Calculated properties

Calculations on Cu3Al2 (C2/m) with PBEsol yield a unit cell volume of 127.1 Å³, a number of formula units Z of 2 and a volume per atom of 12.71 Å³.

With PBEsol, we obtain for SrCd2P2 (P-3m1) a unit cell volume of 115.9 Å³, a number of formula units Z of 1 and a volume per atom of 23.18 Å³.

With PBEsol, we obtain for KCoO2 (Cmme) a unit cell volume of 222.0 Å³ and a number of atoms in the cell of 16.

With SevenNet-0 (machine-learned potential), we obtain for NaLiO (F-43m) a unit cell volume (12 atoms) of 139.4 Å³ and a volume per atom of 11.62 Å³.

With HSE06, we obtain for Cu2B2O5 (P-1) a unit cell volume of 189.7 Å³ and a number of atoms in the cell of 18.

Calculations on Pb2MgMoO6 (R3) with r2SCAN yield a unit cell volume (hexagonal axes, 30 atoms) of 382.5 Å³.

Calculations on Zr3ScAg4Ga4 (C2/m) with PBEsol yield a unit cell volume (Z = 2) of 426.9 Å³.

Calculations on HfNi4Ga (Cmmm) with SevenNet-0 (machine-learned potential) yield a unit cell volume (12 atoms) of 158.8 Å³.

Calculations on In2GaP3 (I-4m2) with PBEsol yield a unit cell volume of 282.5 Å³, a number of atoms in the cell of 12 and a volume per atom of 23.54 Å³.

Calculations on CsZnBiSb (I4/mmm) with r2SCAN+rVV10 yield a unit cell volume (Z = 4) of 567.4 Å³ and a volume per atom of 35.46 Å³.

With PET-OMat-S (machine-learned potential), we obtain for Fe2PtNi (Pmmm) a unit cell volume of 50.66 Å³ and a number of formula units Z of 1.

Calculations on SiSn (Pmma) with PBE yield a unit cell volume (4 atoms) of 110.5 Å³.